Computed values

When Sr2IrPt [R3m] is calculated with DFT-PBEsol, the formation enthalpy is -0.40 eV per atom.
When PbHfO4 [P2/c] is calculated with DFT (r2SCAN), the cell volume per atom is 15.0 A^3/atom.
We ran r2SCAN+rVV10 on C14H12Cl2O2 [P-1] and found that its cell volume per atom is 10.0 A^3/atom.
When K4Ce3InSe8 [R-3m] is calculated with r2SCAN+rVV10, the avg. Bader vol. (K) is 21.6 Å3, the avg. Bader vol. (Ce) is 21.2 Å3, the avg. Bader vol. (In) is 18.6 Å3 and the avg. Bader vol. (Se) is 39.2 Å3.
We ran DFT (r2SCAN) on Ba4Au [Pm-3m] and found that its calculated E_g^SOC is 0.00 eV.
We ran r2SCAN+rVV10 on NaPuCl5 [C2/c] and found that its minimum Pu–Cl interatomic distance is 2.60 Å and its minimum Na–Cl interatomic distance is 2.81 Å.
We ran r2SCAN with HSE06 band edges on O substituting for P (O_P) in Ba2MgGa2P4 [C2/m] (Wyckoff position 4i (0.48, 0, 0.23), at the chemical potential limit that most favours the defect) and found that its energy of formation for net charge +1 with the electron chemical potential at the VBM is 1.23 eV, its energy of formation for net charge 0 with the electron chemical potential at the VBM is 2.13 eV and its energy of formation for net charge -1 with the electron chemical potential at the VBM is 3.15 eV.
We ran r2SCAN with HSE06 band edges on antisite Si on the In sublattice (Si_In) in CuInSiS4 [I-4] and found that its no. of unpaired electrons for defect charge +1 is 0.00, its no. of unpaired electrons for defect charge 0 is 1 and its no. of unpaired electrons for defect charge -1 is 0.00.
When Zr2Ir4Zn3 [C2/m] is calculated with DFT (r2SCAN), the 4d orbital population per Zr atom (occupied states) is 3.2, the mean energy of the filled zirconium 4d states measured from the Fermi level is -3.01 eV, the 5d orbital population per Ir atom (occupied states) is 8.2, the mean energy of the filled iridium 5d states measured from the Fermi level is -2.78 eV, the 3d orbital population per Zn atom (occupied states) is 9.9 and the mean energy of the filled zinc 3d states measured from the Fermi level is -7.38 eV.
When electrons in Ca4Bi2O [I4/mmm] is calculated with HSE06+SOC, the Seebeck coefficient at 300 K and a carrier concentration of 1e+18 cm⁻³ is -335 μV K⁻¹, the Seebeck coefficient at 300 K and a carrier concentration of 1e+19 cm⁻³ is -154 μV K⁻¹ and the Seebeck coefficient at 300 K and a carrier concentration of 1e+20 cm⁻³ is -49 μV K⁻¹.
When CuAlS2 [Pmn21] is calculated with hybrid DFT (HSE06) (remark: doubtful), the extinction coefficient at 193 nm is 0.856.
When a neutral Sr vacancy (V_Sr) in SrRu2Ge2 [I4/mmm] (strontium-rich environment) is calculated with DFT (r2SCAN), the defect formation energy without geometry optimisation is 3.98 eV and the ΔM_net is 0.0 μ_B.
When V2MoN3 [R32] is calculated with r2SCAN-L, the density of states within about 0.2 eV of the Fermi energy is 0.433 states/eV per atom.
When CsRbLiI3 [Cmcm] is calculated with r2SCAN+rVV10, the Cs-site V_zz is -2.85 ×10²¹ V/m², the asymmetry parameter of the electric field gradient at Cs is 0.66, the modulus of the cesium nuclear quadrupole coupling e²Qq/h is 0.236 MHz, the position of the highest-frequency peak in the cesium NQR spectrum is 0.048 MHz, the Rb-site V_zz is 1.04 ×10²¹ V/m² and the asymmetry parameter of the electric field gradient at Rb is 0.42.
When FePd9Ag2 [P4/mmm] is calculated with r2SCAN+SOC, the orbital magnetic moment of iron with spins along c is 0.050 μ_B.
We ran r2SCAN shifted to the HSE06 gap on HfO2 [C2/m] and found that its direct optical absorption onset E_onset at 1 μm⁻¹ is 6.60 eV, its calculated E_onset − E_g is 0.41 eV, its direct optical absorption onset E_onset at 10 μm⁻¹ is 6.88 eV, its direct absorption coefficient at 589 nm is 0.00 per μm and its ideal solar conversion efficiency of a 0.5 micron thick PV cell without phonon-assisted absorption is 0.0 %.